[HSE06 + SOC] AgMg2InSe4 [I-42m], holes: thermopower at 600 K for a doping level of 1e+18 cm⁻³ = 682 μV/K, thermopower at 600 K for a doping level of 1e+19 cm⁻³ = 484 μV/K, thermopower at 600 K for a doping level of 1e+20 cm⁻³ = 292 μV/K, thermopower at 600 K for a doping level of 1e+21 cm⁻³ = 135 μV/K